Q: What does PBEsol give for Cr2AlAs (P21) (remark: another spin order may be lower)?
A: The total spin moment is 0.92 μB per formula unit.

Task: estimate the r2SCANh result for SrGa2O3S (No. 148).
Answer: total spin moment 0.00 μB per formula unit

Q: What does r2SCAN give for double perovskite Ca2MgTeO6?
A: The total spin moment is 0.00 μB per formula unit.

Task: estimate the WC result for Mn3Sn (No. 99).
Answer: total spin moment 0.00 μB per formula unit

Q: What does HSE06 give for SmRh2Ge2 (No. 139) (remark: other calculations of this phase find no net moment)?
A: The total spin moment is 6.02 μB per formula unit.

Q: What does r2SCAN+D4 give for SiHCl3 (Pnma)?
A: The total spin moment is 0.00 μB per formula unit.

Task: estimate the HSE06 result for CaCu7Mn4AlGe3Se16 (P1).
Answer: total spin moment 0.00 μB per formula unit

Task: estimate the PBE result for KMnTe2 (No. 119).
Answer: total spin moment 4.0 μB per formula unit

Task: estimate the r2SCAN result for TiVC (No. 166).
Answer: total spin moment 0.00 μB per formula unit

Task: estimate the vdW-DF-cx+U result for CdMnTe2 (No. 8).
Answer: total spin moment 0.00 μB per formula unit

Task: estimate the PBEsol result for CaCu5-type lanthanum pentanickel.
Answer: total spin moment 1.34 μB per formula unit

Q: What does r2SCAN+rVV10 give for In4As2Se3 (No. 187)?
A: The total spin moment is 0.00 μB per formula unit.

Q: What does r2SCAN+rVV10 give for CO2 (P42/mnm)?
A: The total spin moment is 0.00 μB per formula unit.

Q: What does PBEsol give for Co2Ni (No. 12)?
A: The total spin moment is 3.87 μB per formula unit.

Q: What does r2SCAN give for sodium triniobate (No. 59)?
A: The total spin moment is 0.00 μB per formula unit.

Task: estimate the PBE result for La3Al2Ge2 (No. 71).
Answer: total spin moment 0.00 μB per formula unit